Calculated properties

With GGA-PBE, we obtain for palladium monoselenide (PdSe) (space group P63/mmc, No. 194) a near-Fermi-level density of states (DOS, window half-width ≈ 0.2 eV) of 0.515 states/eV per atom and a mean Fermi speed of 5.100 10⁵ m/s.
Calculations on YPdBr6 (space group P-1) with r2SCAN+rVV10 yield a volume per atom of 28.4 Å^3/atom.